First-principles data

DFT-r2SCAN run on MgSn4 (I4/mmm) finished: N(E_F) with SOC = 0.21 per eV per atom
DFT-r2SCAN run on ScHf4Rh5 (P4/mmm) finished: N(E_F) with SOC = 0.83 per eV per atom, atomization energy per atom with SOC = 6.36 eV atom⁻¹
r²SCAN+rVV10 run on SrBi3 (C2/m) finished: N(E_F) with SOC = 0.24 per eV per atom
DFT-r2SCAN run on NiIrAu (P4/nmm) finished: N(E_F) with SOC = 0.76 per eV per atom
r²SCAN+rVV10 run on La6Bi3TeSe2 (C2/m) finished: N(E_F) with SOC = 0.45 per eV per atom
DFT-r2SCAN run on Cs2PaW3O12 (R-3m) finished: N(E_F) with SOC = 0.35 per eV per atom
DFT-r2SCAN run on FeIr (Cm) finished: N(E_F) with SOC = 0.74 per eV per atom, atomization energy per atom with SOC = 5.59 eV atom⁻¹
DFT-r2SCAN run on Ba2MgPt4Sb3 (P-4m2) finished: N(E_F) with SOC = 0.44 per eV per atom
DFT-r2SCAN run on Y3RhIr2In2Sn (Amm2) finished: N(E_F) with SOC = 0.62 per eV per atom
r²SCAN+rVV10 run on CuAl5Po8 (C2) finished: N(E_F) with SOC = 0.005 per eV per atom
r²SCAN+rVV10 run on InCrTe2 (P-3m1) finished: N(E_F) with SOC = 0.33 per eV per atom
DFT-r2SCAN run on Ba2Pd6GaBi (C2/m) finished: N(E_F) with SOC = 0.46 per eV per atom
DFT-r2SCAN run on Zn2Ga2Sn (I4/mmm) finished: N(E_F) with SOC = 0.36 per eV per atom
DFT-r2SCAN run on BaSn2 (P-3m1) finished: N(E_F) with SOC = 0.03 per eV per atom
DFT-r2SCAN run on Sr4Cu3Au (Pmm2) finished: N(E_F) with SOC = 0.57 per eV per atom
DFT-r2SCAN run on Ti4MoBi2 (I4/mcm) finished: N(E_F) with SOC = 0.53 per eV per atom